Compound & Space group & Method & Result & measured \\
\hline
ordered In0.75Ga0.25Sb & #215 & r2SCAN+rVV10 & energy above hull (E_hull) 12 meV atom⁻¹; energy of cohesion 2.96 eV atom⁻¹; density ρ 5.66 g/cm^3; formation enthalpy with spin-orbit coupling -0.192 eV atom⁻¹ & - \\
RbAgNpCl6 & #163 & r2SCAN+U & energy above hull (E_hull) 8 meV atom⁻¹; density ρ 3.50 g/cm^3 & - \\
Bi2Te3 & #167 & r2SCAN+rVV10 & energy above hull (E_hull) 110 meV atom⁻¹; energy of cohesion 2.68 eV atom⁻¹; density ρ 7.05 g/cm^3; formation enthalpy with spin-orbit coupling -0.073 eV atom⁻¹ & Bi2Te3 (R-3m): cohesive energy = 2.34 eV per atom (heats of formation), formation enthalpy = -77.4 kJ/mol (298 K); Bi2Te3 (tellurobismuthite, Bi2Te2S type, R-3m): density = 7.862 g/cm³ (298 K, X-ray diffraction) \\
CaBeSiO4 & #8 & r2SCAN meta-GGA & energy above hull (E_hull) 69 meV atom⁻¹; energy of cohesion 6.26 eV atom⁻¹; density ρ 2.87 g/cm^3 & - \\